Crystal; Space group; System; Theory; Remark; Result
MgLuCu2; Fm-3m; -; DFT (PBEsol); -; formation energy per atom -0.17 eV atom⁻¹
Sr2AlO4; I4/mmm; (001)-oriented surface, 12.4 Å thick film; BLYP; doubtful: it includes the strain energy of another functional's geometry; surface energy γ 0.57 J/m2
Ba2AcNbO6; R-3; -; r2SCAN shifted to the HSE06 gap; -; "n_∞ 2.04; high-frequency dielectric constant 4.16; 589 nm refractive index 2.08; zero-frequency electronic birefringence Δn(0) 0.024; birefringence value (Δn) at λ = 589 nm 0.026; constringence 32"
SrCa2P2; P-3m1; phosphorus self-interstitial (P_i); r2SCAN+rVV10 with HSE06 band edges; further charges may be stable; "ZPL of the conduction-band-to-defect transition (initial charge state +1) 1.17 eV; E_rel (e⁻ capture at q = +1) 0.84 eV; mean phonon energy E_ph for capture of an electron by the +1 charge state 17 meV; lower bound on the Huang–Rhys factor S for electron capture in charge state +1 49.6; classical energy barrier to non-radiative electron capture by the defect in charge state +1 0.03 eV"
Mg2SSe; R-3m; -; DFT (PBEsol); -; "softest optical mode frequency at q = 0 (negative if unstable) 136.1 cm^-1; average lattice thermal conductivity at 300 K 5.520 W/m·K; lattice thermal conductivity κ_L along c at 300 K 5.757 W/m·K; average κ_L at 300 K (isotopically pure) 5.683 W/m·K"
CaPdP2O7; Imma; -; r2SCAN shifted to the HSE06 gap; -; "computed optical absorption onset relative to E_g 2.27 eV; direct absorption onset at α = 10 μm⁻¹ 5.12 eV; absorption coefficient at 589 nm from direct transitions 0.00 per μm; ideal PCE at 0.5 μm absorber thickness (direct transitions only) 0.6 %"
HgMg4S3Se2; Imm2; -; DFT (PBEsol); -; V/N 24.5 Å^3/atom
Pb2Mn(BO3)2; C2/m; -; r2SCAN+U shifted to the HSE06 gap; -; "direct absorption onset at α = 1 μm⁻¹ 3.77 eV; computed optical absorption onset relative to E_g 0.74 eV; direct absorption onset at α = 10 μm⁻¹ 4.47 eV; absorption coefficient at 589 nm from direct transitions 0.00 per μm; ideal PCE at 0.5 μm absorber thickness (direct transitions only) 0.4 %"
Ba3Sr4Gd3Lu3NiTe12; R3; -; r2SCAN meta-GGA; the magnetic order is undecided; magnetic moment 0.27 μB/atom
Y12Ni6Sb; Im-3; -; r2SCAN meta-GGA; -; magnetic moment 0.06 μB/atom
RaYbAgSe3; Cmcm; -; r2SCAN+rVV10; -; V/N 27.3 Å^3/atom
LaCoZn; P-62m; -; optB86b-vdW; -; N(E) within ~0.2 eV of E_F 0.691 states/eV per atom
Ba2CuAl7; P-4m2; -; r2SCAN meta-GGA; -; "size of the Cu NMR quadrupolar coupling C_Q 7.35 MHz; highest pure quadrupole resonance frequency of copper 3.68 MHz"
VPdAu; I4mm; -; r2SCAN meta-GGA; -; "450 nm reflectance 60 %; 550 nm reflectance 52 %; 633 nm reflectance 54 %; 650 nm reflectance 55 %"
PtGaSi2; R-3m; -; r2SCAN meta-GGA; -; formation energy per atom -0.31 eV atom⁻¹
SrWON2; Pca21; -; r2SCAN meta-GGA; signs depend on the cell's orientation; "second-order non-linear optical coefficient d31 25.1 pm/V; second-order non-linear optical coefficient d33 20.0 pm/V; second-order non-linear optical coefficient d32 19.9 pm/V"